Calculations on the Ge_Li defect in lithium metagermanate in Cmc2_1, #36 with r²SCAN with HSE06 band edges (remark: further charges may be stable) yield a (3+/+) charge transition level above the VBM of 2.38 eV and a (3+/+) charge transition level below the CBM of 3.29 eV. Calculations on the Sn_Ca defect in calcium orthostannate in Pbam, #55 with r²SCAN with HSE06 band edges (remark: further charges may be stable) yield a (2+/0) charge transition level above the VBM of 3.23 eV and a (2+/0) charge transition level below the CBM of 1.26 eV.